| formula | symmetry | method | result |
|---|---|---|---|
| monoclinic U2Fe2C3 | C2/m | r2SCAN meta-GGA | volume of the unit cell 176.1 Å³; number of atoms in the cell 14 |
| In4SeS5 | Pmmn | r²SCAN+rVV10 | volume of the unit cell (20 atoms) 486.4 Å³; volume per atom 24.32 Å³ |
| α-NiS | P63/mmc | DFT (PBE) | volume of the unit cell 53.48 Å³; number of formula units Z 2 |
| hexagonal Ni2TiSn | P63/mmc | r2SCAN meta-GGA | volume of the unit cell (8 atoms) 116.3 Å³ |
| ZrSiS | P4/nmm | DFT-LDA | volume of the unit cell (Z = 2) 97.30 Å³; volume per atom 16.22 Å³ |
| tetragonal RbTlS2 | I-4m2 | r²SCAN+rVV10 | volume of the unit cell 224.4 Å³; number of atoms in the cell 8 |
| tetragonal ThNi4Al8 | I4/mmm | DFT (PBEsol) | volume of the unit cell (26 atoms) 377.1 Å³ |
| tetragonal Ca2Ir4ZnPb3 | P-4m2 | TM | volume of the unit cell 210.9 Å³; number of atoms in the cell 10 |
| monoclinic LaY2Tl3S3TeSe2 | Cm | DFT (PBEsol) | volume of the unit cell (24 atoms) 681.1 Å³ |
| monoclinic CsKI2O6 | Pm | HSE06 hybrid DFT | volume of the unit cell 195.5 Å³; number of formula units Z 1 |
| rhombohedral Zr2InN | R3m | vdW-DF3-opt2 | volume of the unit cell (hexagonal axes) 207.6 Å³; number of formula units Z 3; volume per atom 17.30 Å³ |
| monoclinic CuIn2Se3Br | Cm | r2SCAN meta-GGA | volume of the unit cell 392.4 Å³; number of formula units Z 2; volume per atom 28.03 Å³ |